First-principles data

When AlIn2N3 [P-3m1] (-1.2% uniaxial strain parallel to [0001]) is calculated with DFT (PBEsol), the bulk modulus B is 208 GPa.